DFT results

r2SCAN+rVV10 shifted to the HSE06 gap run on Cs2PdCl2F2 (Cmmm, #65) finished: absorption threshold for vertical transitions at α = 1 μm⁻¹ = 4.21 eV, calculated onset–gap separation (E_onset − E_gap) = 0.75 eV, absorption threshold for vertical transitions at α = 10 μm⁻¹ = 5.22 eV, optical absorption coefficient for vertical transitions at a wavelength of 589 nm = 0.00 per μm, ideal solar cell efficiency for a 0.5 μm thick absorber with direct absorption only = 0.2 %
HISS run on AcLuSe3 (Cmcm, #63) finished: lowest optical phonon frequency at Γ (imaginary shown as negative) = 48.89 cm^-1
DFT (r2SCAN) run on Zr3PdIn4 (P4/mmm, #123) finished: 4d-projected electron count per Zr site in the occupied bands = 3.1, occupied Zr 4d band center relative to the Fermi level = -1.58 eV, 4d-projected electron count per Pd site in the occupied bands = 9.4, occupied Pd 4d band center relative to the Fermi level = -3.24 eV, 5s-projected electron count per In site in the occupied bands = 1.0, occupied In 5s band center relative to the Fermi level = -6.25 eV
r2SCAN with HSE06 band edges run on GeSi2O6 (C2/c), Sb on Ge's site finished: zero-phonon line for hole capture in charge state 0 = 3.34 eV, relaxation energy for hole capture in charge state 0 = 1.58 eV, average vibrational quantum for hole capture by a center of charge 0 = 72 meV, lower limit of the Huang-Rhys parameter for hole capture at q = 0 = 21.8, classical energy barrier for hole capture by multiphonon emission at charge 0 = 0.49 eV, luminescence band maximum for radiative capture of a hole by the defect with charge 0 = 1.76 eV
DFT (r2SCAN) run on SrPd3As (P4/nmm, #129) finished: imaginary part of the interband dielectric function at 0.5 eV = 36, imaginary part of the interband dielectric function at 0.75 eV = 23, imaginary part of the interband dielectric function at 1 eV = 24, imaginary part of the interband dielectric function at 1.25 eV = 20, imaginary part of the interband dielectric function at 1.5 eV = 23, imaginary part of the interband dielectric function at 2 eV = 17
DFT (r2SCAN) run on Zr5Au3 (P4/mmm) (remark: metallic, and in good metals electrons carry most of the heat) finished: K/G = 3.30, longitudinal sound velocity = 4.16 km s⁻¹, shear sound velocity = 1.93 km s⁻¹, average elastic wave velocity vm = 2.18 km s⁻¹, ΘD = 236 K, κL,min = 0.59 W/(m·K)
DFT (r2SCAN) run on Ti6In2N(1 1 0) surface (I4/mmm, #139), Ti4N-terminated, with Ti2In2 beneath finished: E_vac − EF = 4.24 eV
DFT (r2SCAN) run on CaSbF6 (R-3, #148) finished: basal-plane hole effective mass = 23 m0, hole effective mass along c = 13 m0
r2SCAN+rVV10 run on Ba4O3 (R-3m), (01-15) surface finished: surface energy = 0.44 J m-2
optB88-vdW run on SrAuSi (P-3m1, #164), point defect Ba(Sr), 1 in 18 (remark: doubtful: it includes the strain energy of another functional's geometry) finished: ΔE_sub = 0.20 eV
HSE06+BSE run on Mg4SnSiO8 (P3m1, #156), +2% uniaxial strain along [1-100], other dimensions held finished: Eb (lowest direct exciton) = 0.750 eV, refractive index n at 589 nm with electron-hole interaction = 1.856
DFT (r2SCAN) run on PdAuO2 (C2/m) finished: imaginary part of the interband dielectric function at 0.5 eV = 5.0, imaginary part of the interband dielectric function at 0.75 eV = 18, imaginary part of the interband dielectric function at 1 eV = 15, imaginary part of the interband dielectric function at 1.25 eV = 13, imaginary part of the interband dielectric function at 1.5 eV = 11, imaginary part of the interband dielectric function at 2 eV = 12
DFT (r2SCAN) run on Na3P3O6N3H3·H2O (C2, #5) (remark: signs depend on the cell's orientation) finished: piezoelectric modulus e34 = 0.10 C m⁻², piezoelectric modulus e36 = 0.01 C m⁻²
r2SCAN+rVV10 run on KGe2Cl5 (I4/mcm, #140) finished: dNN(Ge–Cl) = 2.33 Å, dNN(K–Cl) = 3.32 Å
r2SCAN+D3(BJ) run on C2As2F12N2Te4 (P21/c, #14) (remark: doubtful) finished: directionally averaged hole effective mass (harmonic mean) = 4.177 m0
r2SCAN+U run on LaCrO3 (Pnma), at 600 K finished: cutoff frequency for 50% of the phonon heat transport in 100 nm grains = 73 cm^-1, cutoff frequency for 90% of the phonon heat transport in 100 nm grains = 335 cm^-1